Ag2CdSiTe3Se (space group P1), temperature: 300 by r2SCAN+rVV10 -> lattice thermal conductivity in its best direction at 300 K by the Boltzmann equation in r2SCAN 0.50 W/(m K), mean lattice thermal conductivity with one isotope of each element at 300 K by the Boltzmann equation in r2SCAN 0.44 W/(m K), share of the heat-carrying phonons' scattering that is by four-phonon collisions at 300 K by the Boltzmann equation in r2SCAN 29.6 %, free path beyond which half of the heat is carried at 300 K by the Boltzmann equation in r2SCAN 8.7 nm, lattice thermal conductivity along a at 300 K by the Boltzmann equation in r2SCAN 0.45 W/(m K), lattice thermal conductivity along b at 300 K by the Boltzmann equation in r2SCAN 0.45 W/(m K)
SrP3 (space group C2/m) by DFT (r2SCAN) -> lattice thermal conductivity in its best direction at 300 K by the Boltzmann equation in r2SCAN 3.21 W/(m K)
Al2Ti4CO (space group Pmma, #51), temperature: 300, grain: 20 by DFT (r2SCAN) (remark: without scattering by electrons; metallic, and in good metals electrons carry most of the heat; the lattice part leaves out scattering by electrons, so may be too high) -> lattice thermal conductivity in its best direction at 300 K by the Boltzmann equation in r2SCAN 25.99 W/(m K), mean lattice thermal conductivity with one isotope of each element at 300 K by the Boltzmann equation in r2SCAN 21.59 W/(m K), lattice thermal conductivity along a at 300 K by the Boltzmann equation in r2SCAN 17.01 W/(m K), lattice thermal conductivity along b at 300 K by the Boltzmann equation in r2SCAN 25.99 W/(m K), lattice thermal conductivity along c at 300 K by the Boltzmann equation in r2SCAN 18.46 W/(m K)
beryllium telluride (space group F-43m, #216), temperature: 300 by r2SCAN+rVV10 -> lattice thermal conductivity in its best direction at 300 K by the Boltzmann equation in r2SCAN 83.51 W/(m K), mean lattice thermal conductivity with one isotope of each element at 300 K by the Boltzmann equation in r2SCAN 169.32 W/(m K), share of the heat-carrying phonons' scattering that is by four-phonon collisions at 300 K by the Boltzmann equation in r2SCAN 10.5 %, free path beyond which half of the heat is carried at 300 K by the Boltzmann equation in r2SCAN 178.2 nm, lattice thermal conductivity along a at 300 K by the Boltzmann equation in r2SCAN 83.51 W/(m K), lattice thermal conductivity along b at 300 K by the Boltzmann equation in r2SCAN 83.51 W/(m K)
SnGe2O6 (space group P4_2/mnm, #136), temperature: 300 by DFT (r2SCAN) -> lattice thermal conductivity in its best direction at 300 K by the Boltzmann equation in r2SCAN 27.91 W/(m K), mean lattice thermal conductivity with one isotope of each element at 300 K by the Boltzmann equation in r2SCAN 25.54 W/(m K), share of the heat-carrying phonons' scattering that is by four-phonon collisions at 300 K by the Boltzmann equation in r2SCAN 2.5 %, free path beyond which half of the heat is carried at 300 K by the Boltzmann equation in r2SCAN 63.6 nm, lattice thermal conductivity along a at 300 K by the Boltzmann equation in r2SCAN 22.70 W/(m K), lattice thermal conductivity along b at 300 K by the Boltzmann equation in r2SCAN 22.70 W/(m K)
ScSbTe3 (space group Pnma, #62) by r2SCAN+rVV10 -> lattice thermal conductivity in its best direction at 300 K by the Boltzmann equation in r2SCAN 2.17 W/(m K)
CuPN2 (space group I-42d) by DFT (r2SCAN) -> lattice thermal conductivity in its best direction at 300 K by the Boltzmann equation in r2SCAN 16.97 W/(m K)
Mg2Si (space group Fm-3m) by DFT (r2SCAN) -> lattice thermal conductivity in its best direction at 300 K by the Boltzmann equation in r2SCAN 12.44 W/(m K), rise in the lattice thermal conductivity in r2SCAN at 300 K with one isotope of each element 8.72 %
NiNd4Si3O13 (space group P6_3, #173), temperature: 300 by DFT (r2SCAN) (remark: without scattering by spins) -> lattice thermal conductivity in its best direction at 300 K by the Boltzmann equation in r2SCAN 1.12 W/(m K), mean lattice thermal conductivity with one isotope of each element at 300 K by the Boltzmann equation in r2SCAN 1.12 W/(m K), lattice thermal conductivity along a at 300 K by the Boltzmann equation in r2SCAN 1.10 W/(m K), lattice thermal conductivity along b at 300 K by the Boltzmann equation in r2SCAN 1.10 W/(m K), lattice thermal conductivity along c at 300 K by the Boltzmann equation in r2SCAN 1.12 W/(m K)
RaPo (space group Fm-3m, #225), temperature: 300 by DFT (r2SCAN) -> lattice thermal conductivity in its best direction at 300 K by the Boltzmann equation in r2SCAN 5.04 W/(m K), mean lattice thermal conductivity with one isotope of each element at 300 K by the Boltzmann equation in r2SCAN 5.04 W/(m K), share of the heat-carrying phonons' scattering that is by four-phonon collisions at 300 K by the Boltzmann equation in r2SCAN 24.0 %, free path beyond which half of the heat is carried at 300 K by the Boltzmann equation in r2SCAN 33.5 nm, lattice thermal conductivity along a at 300 K by the Boltzmann equation in r2SCAN 5.04 W/(m K), lattice thermal conductivity along b at 300 K by the Boltzmann equation in r2SCAN 5.04 W/(m K)
GaAlO3 (space group P63/mmc), temperature: 300, grain: 20 by DFT (r2SCAN) -> lattice thermal conductivity in its best direction at 300 K by the Boltzmann equation in r2SCAN 11.97 W/(m K), mean lattice thermal conductivity with one isotope of each element at 300 K by the Boltzmann equation in r2SCAN 11.92 W/(m K), share of the heat-carrying phonons' scattering that is by four-phonon collisions at 300 K by the Boltzmann equation in r2SCAN 3.9 %, free path beyond which half of the heat is carried at 300 K by the Boltzmann equation in r2SCAN 13.8 nm, lattice thermal conductivity along a at 300 K by the Boltzmann equation in r2SCAN 11.81 W/(m K), lattice thermal conductivity along b at 300 K by the Boltzmann equation in r2SCAN 11.81 W/(m K)
RbSnBi (space group I-42d) by DFT (r2SCAN) -> lattice thermal conductivity in its best direction at 300 K by the Boltzmann equation in r2SCAN 0.29 W/(m K)
GaZn2AgSe4 (space group I-42m, #121) by r2SCAN+rVV10 -> lattice thermal conductivity in its best direction at 300 K by the Boltzmann equation in r2SCAN 3.14 W/(m K)
Cu2HfSe3 (space group C2/m), temperature: 300 by r2SCAN+rVV10 -> lattice thermal conductivity in its best direction at 300 K by the Boltzmann equation in r2SCAN 2.18 W/(m K), mean lattice thermal conductivity with one isotope of each element at 300 K by the Boltzmann equation in r2SCAN 1.74 W/(m K), share of the heat-carrying phonons' scattering that is by four-phonon collisions at 300 K by the Boltzmann equation in r2SCAN 15.0 %, free path beyond which half of the heat is carried at 300 K by the Boltzmann equation in r2SCAN 54.4 nm, lattice thermal conductivity along a at 300 K by the Boltzmann equation in r2SCAN 1.72 W/(m K), lattice thermal conductivity along b at 300 K by the Boltzmann equation in r2SCAN 2.18 W/(m K)
BeZnSe2 (space group I-42d, #122), temperature: 300, grain: 20 by r2SCAN+rVV10 -> lattice thermal conductivity in its best direction at 300 K by the Boltzmann equation in r2SCAN 18.75 W/(m K), mean lattice thermal conductivity with one isotope of each element at 300 K by the Boltzmann equation in r2SCAN 19.97 W/(m K), share of the heat-carrying phonons' scattering that is by four-phonon collisions at 300 K by the Boltzmann equation in r2SCAN 8.0 %, free path beyond which half of the heat is carried at 300 K by the Boltzmann equation in r2SCAN 175.5 nm, lattice thermal conductivity along a at 300 K by the Boltzmann equation in r2SCAN 18.75 W/(m K), lattice thermal conductivity along b at 300 K by the Boltzmann equation in r2SCAN 18.75 W/(m K)
AcRhC2 (space group P41), temperature: 300 by DFT (r2SCAN) -> lattice thermal conductivity in its best direction at 300 K by the Boltzmann equation in r2SCAN 10.56 W/(m K), mean lattice thermal conductivity with one isotope of each element at 300 K by the Boltzmann equation in r2SCAN 9.96 W/(m K), share of the heat-carrying phonons' scattering that is by four-phonon collisions at 300 K by the Boltzmann equation in r2SCAN 4.0 %, free path beyond which half of the heat is carried at 300 K by the Boltzmann equation in r2SCAN 56.9 nm, lattice thermal conductivity along a at 300 K by the Boltzmann equation in r2SCAN 10.56 W/(m K), lattice thermal conductivity along b at 300 K by the Boltzmann equation in r2SCAN 10.56 W/(m K)
Rb2B2Se7 (space group C2/c, #15) by DFT (r2SCAN) -> lattice thermal conductivity in its best direction at 300 K by the Boltzmann equation in r2SCAN 1.02 W/(m K)
HfLa2O5 (space group Pnma, #62) by DFT (r2SCAN) -> lattice thermal conductivity in its best direction at 300 K by the Boltzmann equation in r2SCAN 2.22 W/(m K)
Mn3AgTlTe4 (space group Ima2, #46), temperature: 300 by r2SCAN+rVV10 (remark: without scattering by spins) -> lattice thermal conductivity in its best direction at 300 K by the Boltzmann equation in r2SCAN 0.38 W/(m K), mean lattice thermal conductivity with one isotope of each element at 300 K by the Boltzmann equation in r2SCAN 0.30 W/(m K), lattice thermal conductivity along a at 300 K by the Boltzmann equation in r2SCAN 0.18 W/(m K), lattice thermal conductivity along b at 300 K by the Boltzmann equation in r2SCAN 0.34 W/(m K), lattice thermal conductivity along c at 300 K by the Boltzmann equation in r2SCAN 0.38 W/(m K)
NbNaO2 (space group P6_3/mmc, #194), temperature: 300 by DFT (r2SCAN) -> lattice thermal conductivity in its best direction at 300 K by the Boltzmann equation in r2SCAN 42.02 W/(m K), mean lattice thermal conductivity with one isotope of each element at 300 K by the Boltzmann equation in r2SCAN 30.95 W/(m K), share of the heat-carrying phonons' scattering that is by four-phonon collisions at 300 K by the Boltzmann equation in r2SCAN 6.0 %, free path beyond which half of the heat is carried at 300 K by the Boltzmann equation in r2SCAN 41.9 nm, lattice thermal conductivity along a at 300 K by the Boltzmann equation in r2SCAN 42.02 W/(m K), lattice thermal conductivity along b at 300 K by the Boltzmann equation in r2SCAN 42.02 W/(m K)
Nb4Sr2BaO8Te (space group P2_1/m, #11), temperature: 300 by DFT (r2SCAN) -> lattice thermal conductivity in its best direction at 300 K by the Boltzmann equation in r2SCAN 12.32 W/(m K), mean lattice thermal conductivity with one isotope of each element at 300 K by the Boltzmann equation in r2SCAN 8.61 W/(m K), share of the heat-carrying phonons' scattering that is by four-phonon collisions at 300 K by the Boltzmann equation in r2SCAN 4.8 %, free path beyond which half of the heat is carried at 300 K by the Boltzmann equation in r2SCAN 19.6 nm, lattice thermal conductivity along a at 300 K by the Boltzmann equation in r2SCAN 12.32 W/(m K), lattice thermal conductivity along b at 300 K by the Boltzmann equation in r2SCAN 11.82 W/(m K)
silver indium telluride (space group I-42d, #122), temperature: 300 by r2SCAN+rVV10 -> lattice thermal conductivity in its best direction at 300 K by the Boltzmann equation in r2SCAN 1.65 W/(m K), mean lattice thermal conductivity with one isotope of each element at 300 K by the Boltzmann equation in r2SCAN 1.56 W/(m K), share of the heat-carrying phonons' scattering that is by four-phonon collisions at 300 K by the Boltzmann equation in r2SCAN 37.0 %, free path beyond which half of the heat is carried at 300 K by the Boltzmann equation in r2SCAN 87.3 nm, lattice thermal conductivity along a at 300 K by the Boltzmann equation in r2SCAN 1.52 W/(m K), lattice thermal conductivity along b at 300 K by the Boltzmann equation in r2SCAN 1.52 W/(m K); vs experimental value: thermal conductivity 0.8 W/(m K) (chalcopyrite, polycrystal, total thermal conductivity)
BeZn3Se4 (space group P-43m, #215) by DFT (r2SCAN) -> lattice thermal conductivity in its best direction at 300 K by the Boltzmann equation in r2SCAN 15.96 W/(m K)
pyrochlore lanthanum hafnium oxide (space group Fd-3m, #227), temperature: 300 by DFT (r2SCAN) -> lattice thermal conductivity in its best direction at 300 K by the Boltzmann equation in r2SCAN 3.01 W/(m K), mean lattice thermal conductivity with one isotope of each element at 300 K by the Boltzmann equation in r2SCAN 3.02 W/(m K), share of the heat-carrying phonons' scattering that is by four-phonon collisions at 300 K by the Boltzmann equation in r2SCAN 15.0 %, free path beyond which half of the heat is carried at 300 K by the Boltzmann equation in r2SCAN 20.8 nm, lattice thermal conductivity along a at 300 K by the Boltzmann equation in r2SCAN 3.01 W/(m K), lattice thermal conductivity along b at 300 K by the Boltzmann equation in r2SCAN 3.01 W/(m K)